Simulation summary

Q: What does DFT-r2SCAN give for Pd₉Cu₂Sb in P4/mmm?
A: The electrons per atom (filled shells, Sb 5p) is 3.0 and the band centre from the Fermi level (filled shells, Sb 5p) is -4.99 eV.

Q: What does DFT-r2SCAN give for ScAg₂In₄ in P4/mmm?
A: The electrons per atom (filled shells, Sc 3d) is 2.1, the band centre from the Fermi level (filled shells, Sc 3d) is -1.65 eV, the electrons per atom (filled shells, Ag 4d) is 9.7, the band centre from the Fermi level (filled shells, Ag 4d) is -5.43 eV, the electrons per atom (filled shells, In 5s) is 1.2 and the band centre from the Fermi level (filled shells, In 5s) is -5.71 eV.

Task: estimate the DFT-r2SCAN result for CdZnS2 in Pmn21.
Answer: electrons per atom (filled shells, Cd 4d) 10, band centre from the valence band top (filled shells, Cd 4d) -7.70 eV, electrons per atom (filled shells, Zn 3d) 10, band centre from the valence band top (filled shells, Zn 3d) -6.12 eV, electrons per atom (filled shells, S 3p) 5.2 and band centre from the valence band top (filled shells, S 3p) -2.32 eV

Task: estimate the DFT-r2SCAN result for Y2ZrIn in P4/mmm.
Answer: electrons per atom (filled shells, In 5p) 2.6 and band centre from the Fermi level (filled shells, In 5p) -1.86 eV